DFT results

Ba<sub>3</sub>Y<sub>2</sub>UO<sub>9</sub> (P-3m1, #164) / r2SCAN+SOC / valence spin splitting: 0.00 meV / valence spin splitting coefficient α: 0.00 eV Å / conduction spin splitting: 0.00 meV / conduction spin splitting coefficient α: 0.00 eV Å
AgBi<sub>2</sub>CuSe<sub>4</sub> (Pmn2<sub>1</sub>, #31) / r2SCAN+SOC / valence spin splitting: 35 meV / conduction spin splitting: 120 meV
C<sub>14</sub>H<sub>8</sub>Br<sub>2</sub>S<sub>2</sub> (C2/c, #15) / r2SCAN+SOC / valence spin splitting: 0.00 meV / valence spin splitting coefficient α: 0.00 eV Å / conduction spin splitting: 0.00 meV / conduction spin splitting coefficient α: 0.00 eV Å
KTi2H2F11 (P-1) / r2SCAN+SOC / valence spin splitting: 0.00 meV / valence spin splitting coefficient α: 0.00 eV Å / conduction spin splitting: 0.00 meV / conduction spin splitting coefficient α: 0.00 eV Å
ZrGeF6 (Cmme) / r2SCAN+SOC / valence spin splitting: 0.00 meV / valence spin splitting coefficient α: 0.00 eV Å / conduction spin splitting: 0.00 meV / conduction spin splitting coefficient α: 0.00 eV Å
CuTaF<sub>6</sub> (C2/m, #12) / r2SCAN+SOC / valence spin splitting: 0.00 meV / valence spin splitting coefficient α: 0.00 eV Å / conduction spin splitting: 0.00 meV / conduction spin splitting coefficient α: 0.00 eV Å
Cs3Rb3Zn2O5 (Cm) / r2SCAN+SOC / valence spin splitting: 0.00 meV / conduction spin splitting: 0.00 meV
Rb4CuAuAs2 (C2/m) / r2SCAN+SOC / valence spin splitting: 0.00 meV / valence spin splitting coefficient α: 0.00 eV Å / conduction spin splitting: 0.00 meV / conduction spin splitting coefficient α: 0.00 eV Å
Cu2ZrTeS2 (C2/m) / r2SCAN+SOC / valence spin splitting: 0.00 meV / valence spin splitting coefficient α: 0.00 eV Å / conduction spin splitting: 0.00 meV / conduction spin splitting coefficient α: 0.00 eV Å
C<sub>12</sub>H<sub>13</sub>ClN<sub>2</sub>O<sub>4</sub> (P2<sub>1</sub>, #4) / r2SCAN+SOC / valence spin splitting: 0.00 meV / conduction spin splitting: 0.00 meV
Ga<sub>2</sub>ZrBr<sub>6</sub> (P2<sub>1</sub>/c, #14) / r2SCAN+SOC / valence spin splitting: 0.00 meV / valence spin splitting coefficient α: 0.00 eV Å / conduction spin splitting: 0.00 meV / conduction spin splitting coefficient α: 0.00 eV Å
LuBiO<sub>3</sub> (R-3, #148) / r2SCAN+SOC / valence spin splitting: 0.00 meV / valence spin splitting coefficient α: 0.00 eV Å / conduction spin splitting: 0.00 meV / conduction spin splitting coefficient α: 0.00 eV Å